Calculated properties

When Mn2Cu3 (I4/mmm) (on the lattice of Mn2Au3) is calculated with r2SCAN, the net magnetization is 1.7 μ_B/atom.
When GaNiSi2O6 (R3, rhombohedral) (R3 order with 100% unlike pairs) is calculated with vdW-DF2, the net magnetization is 0.1 μ_B/atom.
When PtCo2Nb (P4/mmm, tetragonal) is calculated with r2SCAN, the net magnetization is 0.2 μ_B/atom.
We ran r2SCAN on PtBaSi3 (I4mm, tetragonal) and found that its net magnetization is 0.0 μ_B/atom.
We ran r2SCAN on PaTh4O10 (I4/m, tetragonal) and found that its net magnetization is 0.1 μ_B/atom.
We ran r2SCAN on barium iridate (C2/c, monoclinic) and found that its net magnetization is 0.2 μ_B/atom. Experimentally, BaIrO3 (9R, C2/m) has a saturation moment per atom of 0.006 μB (single crystal, weak ferromagnetism, approximate, below Tc).
We ran r2SCANh on L21 VRu2Si (remark: in its own antiferromagnetic order) and found that its net magnetization is 0.0 μ_B/atom.
We ran PBEsol on AuNi6Pt (P4/mmm, tetragonal) (-2.25% biaxial strain in the (001) plane) and found that its net magnetization is 0.5 μ_B/atom.
When trivanadium heptoxide (Pmmn, orthorhombic) is calculated with r2SCAN+U+rVV10, the net magnetization is 0.1 μ_B/atom.
When CaSr5Si2O10 (P4cc, tetragonal) is calculated with HSE06, the net magnetization is 0.0 μ_B/atom.
When Heusler InTiPd2 is calculated with rev-vdW-DF2, the net magnetization is 0.0 μ_B/atom.
When CrTlLi2Br6 (R3, rhombohedral) is calculated with r2SCAN+U+rVV10, the net magnetization is 0.3 μ_B/atom.
When VCrRb2S4 (C2/c, monoclinic) is calculated with r2SCAN+rVV10, the net magnetization is 0.0 μ_B/atom.
When Al2SbP (I-42d, tetragonal) is calculated with HSE06+D3, the net magnetization is 0.0 μ_B/atom.
We ran r2SCAN on cubic perovskite VSrO3 and found that its net magnetization is 0.2 μ_B/atom.
When CoMnF6 (R-3, rhombohedral) is calculated with HISS, the net magnetization is 0.0 μ_B/atom.
When copper cobaltite (I41/amd, tetragonal) is calculated with r2SCAN, the net magnetization is 0.0 μ_B/atom.
When GaPtO4 (I41md, tetragonal) is calculated with r2SCAN, the net magnetization is 0.2 μ_B/atom.
When MnPd (P4/mmm) (+3% biaxial strain in the (001) plane, other dimensions held) is calculated with LDA (remark: not the ground state), the net magnetization is 2.1 μ_B/atom.
When Ti4InTe8 (R-3m, rhombohedral) is calculated with r2SCAN+rVV10, the net magnetization is 0.1 μ_B/atom.
When GaCo2Fe8 (C2/m, monoclinic) is calculated with r2SCAN, the net magnetization is 2.3 μ_B/atom.
When MoTe (P63/m, hexagonal) is calculated with r2SCAN, the net magnetization is 0.0 μ_B/atom.
When Zr2CAs (P63/mmc, hexagonal) is calculated with PBEsol, the net magnetization is 0.0 μ_B/atom.
We ran MS1 on Er2SbO2 (I4/mmm, tetragonal) (on the lattice of La2SbO2) and found that its net magnetization is 1.1 μ_B/atom.
We ran r2SCAN on La8FeCo2 (C2/m) and found that its net magnetization is 0.0 μ_B/atom.
We ran r2SCAN on Ir2SrSi2 (I4/mmm, tetragonal) and found that its net magnetization is 0.0 μ_B/atom.
We ran r2SCAN on ZrFeSi (P-62m) (remark: the magnetic order is undecided) and found that its net magnetization is 0.2 μ_B/atom.
When trinickel phosphide (I-4, tetragonal) is calculated with PBE+D3, the net magnetization is 0.0 μ_B/atom.
When MnSc2O (R3m) is calculated with LDA, the net magnetization is 0.7 μ_B/atom.
When Ti2O7S (C2/m, monoclinic) is calculated with r2SCAN+rVV10, the net magnetization is 0.0 μ_B/atom.
When CdCu2SiS4 (I-42m, tetragonal) is calculated with HSE06, the net magnetization is 0.0 μ_B/atom.
When CdGaFe6 (P4/mmm, tetragonal) is calculated with PBEsol, the net magnetization is 1.8 μ_B/atom.